ordered SnSe0.25S0.75 (No. 6) | r2SCAN+rVV10 and r2SCAN (remark: signs depend on the cell's orientation) | piezoelectric tensor component e31 -0.05 C/m² | piezoelectric tensor component e32 -0.03 C/m² | piezoelectric tensor component e33 0.35 C/m² | piezoelectric tensor component e35 0.05 C/m²
Ba3Fe2O8 (No. 12) | r2SCAN meta-GGA | magnetic moment 0.00 μB/atom
CoGaAlO4 (P41) | r2SCAN+U and HSE06 | frequency ω of the strongest infrared-active mode 561 cm⁻¹ | integrated molar absorption coefficient of the strongest IR band 720 km/mol | sum of IR intensities 4661 km/mol | highest infrared-active longitudinal optical mode frequency 773 cm⁻¹
ScNi2Si2 (No. 139), (103) slab, Ni-terminated, with Si beneath | r2SCAN meta-GGA | mean of the two principal surface stresses (tension positive) 0.8 N/m